With r2SCAN, we obtain for AlAs (aluminium arsenide) (space group No. 136) a Fröhlich coupling constant α for electrons of 0.241, an electron polaron binding energy E<sub>p</sub> of 12 meV, a conduction-band polaron mass of 0.32 m_e, a valence-band Fröhlich constant of 0.317, a hole polaron binding energy of 15 meV and a mean polar LO phonon energy of 48 meV.

Calculations on KDy<sub>2</sub>Cl<sub>7</sub> (space group No. 14) with r2SCAN+rVV10 yield an electron density-of-states effective mass of 2.0 m_e, an effective density of states in the conduction band at 300 K of 7e+19 cm⁻³, a ΔE to next CB of 0.00 eV, a hole effective mass m<sub>h</sub>* of 6.1 m_e, a density of states effective mass of holes of 5.9 m_e and an effective valence band density of states (300 K) of 3.6e+20 cm⁻³.

With r2SCAN+U, we obtain for MnInO<sub>3</sub> (indium manganite) (space group No. 194) a compression modulus of 189 GPa.

Calculations on LaUO<sub>2</sub>(CN<sub>2</sub>) (space group No. 8) with r2SCAN yield a U-site μ<sub>spin</sub> magnitude (incl. SOC) of 2.02 μ_B.

With r2SCAN+rVV10, we obtain for PdAuTe<sub>4</sub> (space group No. 10) a stiffness matrix element C<sub>44</sub> of 32.6 GPa, a stiffness matrix element C<sub>55</sub> of 31.3 GPa, a stiffness matrix element C<sub>66</sub> of 36.5 GPa, a stiffness matrix element C<sub>15</sub> of 2.8 GPa, a stiffness matrix element C<sub>25</sub> of 20.2 GPa and a stiffness matrix element C<sub>35</sub> of -4.8 GPa.

Calculations on BaHf(PO<sub>4</sub>)<sub>2</sub> (space group No. 147) with r2SCAN yield a frequency of the highest phonon mode of 1202 cm-1, a maximum ω<sub>LO</sub>(Γ) of 1200 cm-1, a mean vibrational frequency of 460 cm-1, a Debye temperature θ<sub>D</sub> from the average phonon frequency of 882 K, a largest gap in the phonon spectrum of 344 cm-1 and a zero-point energy correction of 85.5 meV per atom.

With HSE06, we obtain for CsNi(SCN)<sub>3</sub> (space group No. 14) a calculated band-gap energy of 3.4 eV.

With r2SCAN+rVV10, we obtain for YSiTe<sub>3</sub> (space group No. 162) an rms thermal displacement of Y atoms parallel to c at 298 K of 0.143 angstrom, a 298 K rms displacement ⟨u_⊥c²⟩^(1/2) of yttrium atoms of 0.105 angstrom, an rms thermal displacement of Si atoms parallel to c at 298 K of 0.123 angstrom, a 298 K rms displacement ⟨u_⊥c²⟩^(1/2) of silicon atoms of 0.108 angstrom, an rms thermal displacement of Te atoms parallel to c at 298 K of 0.128 angstrom and a 298 K rms displacement ⟨u_⊥c²⟩^(1/2) of tellurium atoms of 0.114 angstrom.

With rigid-ion Morse (force field), we obtain for Mg2TiO4 (space group Pbam) an average volume per atom of 10 Å^3/atom.

With r2SCAN, we obtain for the (311) facet of cobalt aluminum oxide spinel (remark: may be polar) a surface formation energy of 1.9 J/m².

With r2SCAN, we obtain for Zr<sub>3</sub>Fe<sub>2</sub>Co (space group No. 123) an average Zr Bader charge of 1.27 e, an average Fe Bader charge of -1.26 e and an average Co Bader charge of -1.29 e.

With r2SCAN, we obtain for LaRh<sub>2</sub>PtB (space group No. 123) a number of electrons in occupied 5d states per La atom of 2.1, a band center ε_5d − E<sub>F</sub> of occupied La states of -3.61 eV, a number of electrons in occupied 4f states per La atom of 0.2, a band center ε_4f − E<sub>F</sub> of occupied La states of -2.87 eV, a number of electrons in occupied 4d states per Rh atom of 8.3 and a band center ε_4d − E<sub>F</sub> of occupied Rh states of -2.84 eV.